Simulation summary

According to r2SCAN, YZn2Ge [P4/mmm] has an energy above hull of 177 meV/atom, a cohesive energy of 3.16 eV/atom, a states at Fermi level of 0.26 per eV per atom, an unenhanced Sommerfeld coefficient of 2.44 mJ/(mol K²) and a density of 6.51 g/cm³.